HSE06 predicts that Sr1 Te2 Tl2 [P4/nmm, tetragonal] has a HSE06 conduction-band complexity factor of 3.9, a m$_{e}$* (HSE06, lightest direction) of 0.27 m_0, a HSE06 electron effective mass along the heaviest direction of 0.34 m_0, a minimum same-k energy spacing from the lowest conduction band to the next near the conduction band minimum in HSE06 of 1.13 eV, an assured electron complexity factor (HSE06) of 3.9 and an assured HSE06 electron DOS effective mass of 0.77 m_0.